DFT results

- SrFeSbO5 [C2/c]: hybrid DFT (HSE06) Young's modulus E from the HSE06 hybrid functional 101 GPa, shear modulus G 37.6 GPa, HSE06 bulk modulus 110 GPa